DFT results

cubic Na$_{2}$O (sodium oxide) (Fm$\bar{3}$m) | DFT-LDA | theoretical E$_{g}$: 2.13 eV